First-principles data

- cesium scandium neptunium selenide Cs3ScNp2Se6 (space group C2/m, #12): r2SCAN+rVV10 sizes of spin moments (with spin-orbit coupling, Np) 3.57 μB, net spin moment (with spin-orbit coupling) 7.75 μB per formula unit
- Ba5Bi4 (space group Cmce), at 1 GPa: HSE06 calculated smallest direct gap 0.847 eV
- intermetallic RuPt2Ni2Ga5 (space group P4mm, #99), under 6 GPa: MVS density of states within about 0.2 eV of the Fermi level 0.351 states/eV per atom
- hafnon (hafnium silicate), defect pair of N replacing O and F replacing O: r²SCAN (remark: F_O–N_O(+5) may not be converged; the host may rearrange around F_O–N_O(+5)) transition level above valence band (+5/+3) -0.45 eV
- GaCdSbS (space group R3m, #160), n-type carriers: r2SCAN+SOC (remark: The undoped crystal's own electrons and holes change the coefficient by 10 μV/K or more up to 10¹⁸ per cm³ at 600 K and up to 10¹⁸ at 900 K, and the second set's often at heavier doping and lower temperature too. Those values hang on the gap, and on giving electrons and holes the same relaxation time. r2SCAN usually makes a gap too narrow. HSE06 gives these bands a gap of 0.68 eV) Seebeck coefficient at 900 K (doping 1e+18 per cm³) -139 μV/K, Seebeck coefficient at 900 K (doping 1e+19 per cm³) -201 μV/K, Seebeck coefficient at 900 K (doping 1e+20 per cm³) -86 μV/K
- Sr3AlAs3 (space group Cmce), holes: HSE06+SOC highest power factor over relaxation time (300 K) 6.2 ×10¹⁰ W/(m K² s), highest power factor over relaxation time (600 K) 15 ×10¹⁰ W/(m K² s), highest power factor over relaxation time (900 K) 21 ×10¹⁰ W/(m K² s)
- GaZn2AsO6 (space group C2/c, #15), positive charge carriers (holes): r2SCAN+SOC Seebeck coefficient at 300 K (doping 1e+18 per cm³) 780 μV/K, Seebeck coefficient at 300 K (doping 1e+19 per cm³) 581 μV/K, Seebeck coefficient at 300 K (doping 1e+20 per cm³) 383 μV/K, Seebeck coefficient at 300 K (doping 1e+21 per cm³) 187 μV/K
- platinum silicide Pt3Si (space group P2_1/m, #11): r²SCAN elastic constant (C46) 3.4 GPa
- Al2CS (space group P-4m2, #115): MACE-MPA-0 (machine-learned potential) shear modulus (Hill average) 58.63 GPa, Young's modulus (Hill average) 150.4 GPa, elastic constant C11 252.0 GPa, elastic constant C12 51.19 GPa, elastic constant C13 77.90 GPa, elastic constant C33 144.7 GPa
- TiAuAl2 (space group P4/mmm): PBEsol+DMFT largest lasting moment of a d shell in the paramagnet 0.173 μB, largest instantaneous moment of a d shell 1.667 μB
- Pt4SiB (space group C2/m, #12): r²SCAN elastic constant (C11) 478 GPa, elastic constant (C12) 107 GPa, elastic constant (C13) 141 GPa, elastic constant (C22) 496 GPa, elastic constant (C23) 134 GPa, elastic constant (C33) 479 GPa
- silver copper oxide AgCuO2 (space group I4_1/a, #88), temperature: 600, bands: hse06, carriers: holes, doping: 19: AMSET without the carriers' screening of phonons (r2SCAN's bands fitted to HSE06's, with spin-orbit coupling) share of polar phonons in the pure crystal's scattering of holes at 600 K 65 %, rate at which polar phonons scatter holes in the pure crystal at 600 K 37.3 per ps, conductivity with 10¹⁹ holes per cm³ at 600 K by AMSET 24 S/cm, Seebeck coefficient with 10¹⁹ holes per cm³ at 600 K by AMSET 587 μV/K
- intermetallic ScHf2Zr4Ti (space group P4/mmm, #123): r²SCAN mean Bader charge (Sc) 1.21 e, mean Bader charge (Hf) -0.86 e, mean Bader charge (Zr) 0.04 e, mean Bader charge (Ti) 0.37 e
- barium gallium oxide Ba3Ga4O9 (space group P-1, #2): r²SCAN elastic constant (C24) -8.4 GPa, elastic constant (C25) -11.7 GPa, elastic constant (C26) 2.1 GPa, elastic constant (C34) -6.1 GPa, elastic constant (C35) 0.1 GPa, elastic constant (C36) -2.6 GPa
- MgSrBaAsP (space group Cmc2_1, #36): r2SCAN+rVV10 distance to the next valence band 0.04 eV
- Er2Cr2C3 (space group C2/m): r²SCAN volume 13.1 Å³/atom
- Sn2InGeTe4 (space group P2/m, #10): r2SCAN+rVV10 absorption of a small sphere in water (400 to 700 nm) 8.8 μm²/μm³, absorption of a small sphere in water (700 to 1350 nm) 2.6 μm²/μm³
- NaPuS2O8 (space group I-4, #82): r²SCAN site moments (Pu) 4.54 μB
- Au2SbP2 (space group C2/m, #12): r²SCAN field gradient Vzz (Sb) 13.7 ×10²¹ V/m², field gradient's asymmetry (Sb) 0.99, quadrupole coupling size (Sb) 180 MHz, highest NQR line (Sb) 47.7 MHz, field gradient Vzz (P) -5.72 ×10²¹ V/m², field gradient's asymmetry (P) 0.81
- cadmium bismuth oxide Cd4Bi6O13 (space group Amm2, #38): LDA (remark: doubtful) mean electron effective mass 0.31 m_e
- LaHfB4 (space group P6/mmm): r²SCAN resistivity times mean free path along worst axis 24.0 ×10⁻¹⁶ Ω m²
- manganese vanadium telluride Mn3VTe8 (space group R-3m, #166): r2SCAN+rVV10 (remark: metallic, and in good metals electrons carry most of the heat) bulk over shear modulus 2.30, longitudinal sound speed 2.81 km/s, transverse sound speed 1.47 km/s, mean sound speed 1.65 km/s, Debye temperature 164 K, minimum lattice thermal conductivity 0.36 W/(m K)
- hafnium lead oxide HfPb5O8 (space group P1, #1), middle dopant–dopant configuration: HSE06 (remark: doubtful: the cells may differ in a second way, such as a distortion that only some of them made, so their differences needn't come from the stated change) calculated widest gap near the Fermi level 2.365 eV, calculated gap between filled and empty levels 2.365 eV
- MgB2S4 (space group P2_1/c, #14): r2SCAN shifted to the HSE06 gap refractive index at 589 nm (nearly perpendicular to the bc plane) 2.27, refractive index at 589 nm (at 5° from c) 2.27, refractive index at 589 nm (along b) 2.32
- ν-samarium borate, evaluated at temperature T = 300 K: r²SCAN frequency below which heat is carried in 100 nm grains (50%) 68 cm-1, frequency below which heat is carried in 100 nm grains (90%) 192 cm-1
- barium iron protactinium sulfide Ba2FePaS5 (space group Cmc2_1, #36): r2SCAN+rVV10 energy above hull 29 meV/atom, cohesive energy 5.42 eV/atom, density 5.23 g/cm³, formation energy with spin-orbit coupling -1.916 eV/atom
- barium scandium telluride BaScTe3 (space group Pnma, #62): r2SCAN+rVV10 states at the Fermi level 0.46 per eV per atom
- intermetallic La7IrPt4 (space group Cm, #8), 193Ir Mössbauer effect: r²SCAN isomer shift against Ir metal (Ir) 3.72 mm/s
- calcium manganese fluoride CaMnF4 (space group I4/mcm, #140): r2SCAN+U electron mass (in the ab plane) 0.56 m_e, electron mass (along c) 0.59 m_e
- CdZnSe2 (space group P3m1): HSE06+SOC undoped Seebeck coefficient (900 K) -705 μV/K
- potassium mercury chromium fluoride KHgCrF6 (space group P-31c, #163): r2SCAN+U mean Bader basin volume (K) 20.7 Å³, mean Bader basin volume (Hg) 19.8 Å³, mean Bader basin volume (Cr) 7.5 Å³, mean Bader basin volume (F) 16.4 Å³
- ordered Mg0.25Cd0.75Te (space group I-42m, #121), neutral Cd-site vacancy, Wyck. 4d, frac. coords [0, 0.5, 0.25], Cd-rich regime: r2SCAN+rVV10 change of net moment 0.0 μB